Crystal & Symmetry & Case & Theory & Remark & Result \\
\hline
Sc$_{4}$CoCu$_{3}$ & P4/mmm & - & r²SCAN & - & elastic constant C13 68.97 GPa; elastic constant C33 149.3 GPa; elastic constant C44 50.19 GPa; largest spin moment on one atom 1.313 μB; Poisson's ratio (Hill average) 0.287; longitudinal speed of sound in a polycrystal 5.463 km/s \\
MgZn2F6 & P-31m & at 300 K & r²SCAN & - & lattice thermal conductivity 6.1 W/(m K); isotopically pure lattice thermal conductivity 6.2 W/(m K); lattice thermal conductivity in 100 nm grains 4.5 W/(m K); lattice thermal diffusivity 1.9 mm²/s; isochoric heat capacity 3.18 MJ/(m³ K); heat capacity weighted anharmonic linewidth percent of frequency 2.7 \\
YGe$_{2}$ & I4$_{1}$/amd & biaxially strained by +2% in the (001) plane & HSE & - & volume 22 Å³ per atom \\
BaY$_{2}$TiN$_{4}$ & Cmcm & - & r²SCAN & - & elastic constant (C44) 48.1 GPa; elastic constant (C55) 90.0 GPa; elastic constant (C66) 58.7 GPa \\
In$_{0.5}$Al$_{0.5}$P/Ge heterojunction, pseudomorphic on GaAs(110) & - & - & HSE06 + SOC & - & hole barrier from the first layer into the second -1.332 eV; theoretical first layer's gap 2.168 eV; theoretical second layer's gap 0.711 eV \\
Hf$_{2}$Ni$_{2}$Si$_{3}$ & Cmcm & - & r²SCAN & - & formation energy -0.8 eV per atom \\
Sr3Ga2P4 & Pnnm & electrons & r2SCAN + SOC & The undoped crystal's own electrons and holes change the coefficient by 10 μV/K or more up to 10¹⁸ per cm³ at 900 K, and the second set's often at heavier doping and lower temperature too. Those values hang on the gap, and on giving electrons and holes the same relaxation time. r2SCAN usually makes a gap too narrow. HSE06 gives these bands a gap of 1.20 eV & Seebeck coefficient at 600 K (doping 1e+18 per cm³) -570 μV/K; Seebeck coefficient at 600 K (doping 1e+19 per cm³) -374 μV/K; Seebeck coefficient at 600 K (doping 1e+20 per cm³) -182 μV/K; Seebeck coefficient at 600 K (doping 1e+21 per cm³) -30 μV/K \\
β-silicon carbide & - & absolute temperature 600 K & r²SCAN & - & median free path (heat carriers) 130 nm; median speed (heat carriers) 7.0 km/s; median lifetime (heat carriers) 19 ps \\